Calculations on a tetragonal CuAl$_{2}$(101)/orthorhombic CuSbS$_{2}$(001) junction with r2SCAN+rVV10 yield a shortest distance across of 2.28 Å and an interface dipole of 0.102 eV. With r2SCAN+rVV10, we obtain for a tetragonal TiAlN$_{2}$(001) [rock salt (100)]/monoclinic ScNbO$_{4}$(110) junction a shortest distance across of 1.86 Å and an interface dipole of -2.29 eV.